Q: What does DFT-LDA give for hexagonal Al5Mo (No. 189)?
A: The unit cell volume (Z = 1) is 89.93 Å³ and the volume per atom is 14.99 Å³.

Q: What does DFT (r2SCAN) give for orthorhombic GaCdSc2 (No. 71)?
A: The cell volume V (Z = 2) is 161.4 Å³ and the volume per atom is 20.18 Å³.

Q: What does r2SCAN+rVV10 give for tetragonal Ir3ThRbGe3 (No. 129)?
A: The volume of the unit cell (Z = 2) is 368.3 Å³.

Task: estimate the DFT-LDA result for trigonal GaInSbAs (No. 156).
Answer: volume of the conventional unit cell (4 atoms) 110.5 Å³